Computed values

orthorhombic La1 O8 Ru1 Sr3 Zn1 [Amm2, #38] by r²SCAN → total magnetic moment 0.00 μB per formula unit
orthorhombic Cs1 Pa1 Se3 [Pnma, #62] by HSEsol → total magnetic moment 0.00 μB per formula unit
orthorhombic Co1 Ru3 [Pmmn, #59] by r²SCAN → total magnetic moment 0.00 μB per formula unit
orthorhombic Am1 Cs1 S1 Se2 Zn1 [Cmcm, #63] by r²SCAN (remark: the magnetic order is undecided) → total magnetic moment 6.0 μB per formula unit
OsTc3N2 [P3m1] by r²SCAN → total magnetic moment 0.00 μB per formula unit
hexagonal Nb1 Si1 Ti1 [P-62m, #189] by GGA-PBE → total magnetic moment 0.00 μB per formula unit
Ni7Al [Fm-3m] by r²SCAN → total magnetic moment 3.98 μB per formula unit
cubic B1 In1 Ti3 [Pm-3m, #221] by r²SCAN → total magnetic moment 0.00 μB per formula unit
tetragonal Ba2 Fe1 O7 Sn2 [P-42_1m, #113] by PBE+U → total magnetic moment 0.00 μB per formula unit
monoclinic Al4 Ge3 [P2/m, #10] by r²SCAN → total magnetic moment 0.00 μB per formula unit
tetragonal Fe1 Ru1 Sc2 [P4/mmm, #123] by r²SCAN (remark: another spin order may be lower) → total magnetic moment 1.57 μB per formula unit
Rb4P21I [Cmcm] by r2SCAN+rVV10 → total magnetic moment 0.00 μB per formula unit
rhombohedral Hf2 Se2 Si1 [R-3m, #166] by r2SCAN+rVV10 → total magnetic moment 0.00 μB per formula unit
orthorhombic Ag1 Cl3 Co1 [Cmc2_1, #36] by rev-vdW-DF2 (remark: another spin order may be lower) → total magnetic moment 3.0 μB per formula unit
cubic Be7 N8 P2 [F-43m, #216] by GGA-PBE → total magnetic moment 0.00 μB per formula unit
hexagonal barium titanium oxide [P6_3/mmc, #194] by r²SCAN → total magnetic moment 0.00 μB per formula unit